First-principles data

According to CHGNet 0.3.0 (machine-learned potential), tetragonal Hf2BiLiO6 (space group I-42m) has a unit cell volume of 263.6 Å³, a number of formula units Z of 2 and a volume per atom of 13.18 Å³. At the r2SCAN+rVV10 level, rhombohedral AlGaNi2S5 (space group R3m) shows a conventional cell volume (hexagonal axes, Z = 6) of 945.5 Å³. According to DFT-r2SCAN, tetragonal AlNi4Fe5 (space group P4/m) has a unit cell volume of 115.4 Å³, a number of atoms in the cell of 10 and a volume per atom of 11.54 Å³. According to DFT-r2SCAN, tetragonal Ir2YP2 (space group P4/nmm) has a unit cell volume of 160.8 Å³ and a number of formula units Z of 2. At the rSCAN level, hexagonal Tl2Pt3Sr (space group P6/mmm) shows a unit-cell volume of 130.8 Å³ and a number of atoms in the cell of 6. At the DFT-HSE06 level, rhombohedral TaAgO3 (space group R-3c) shows a conventional cell volume (hexagonal axes) of 364.8 Å³ and a number of atoms in the cell of 30. At the DFT (LDA) level, triclinic Al4ScSb3P2 (space group P1) shows a unit cell volume (10 atoms) of 255.3 Å³ and a volume per atom of 25.53 Å³. According to DFT-r2SCAN, tetragonal Sr5Ge2Bi (space group I4/mcm) has a cell volume V (32 atoms) of 1099 Å³. At the DFT-PBE level, orthorhombic HgS (space group Cmc21) shows a conventional cell volume of 217.4 Å³ and a number of atoms in the cell of 8. According to r2SCAN-L, cubic GaFeSi (space group F-43m) (remark: doubtful: a missing or small moment may come from starting with too little spin, or none) has a cell volume V (Z = 4) of 167.4 Å³ and a volume per atom of 13.95 Å³. At the DFT-PBEsol level, orthorhombic Bi3CoMn (space group Cmmm) shows a cell volume V of 456.8 Å³ and a number of formula units Z of 4. At the r2SCAN+rVV10 level, hexagonal Pt2SrBa (space group P-6m2) shows a volume of the unit cell of 114.0 Å³ and a number of formula units Z of 1.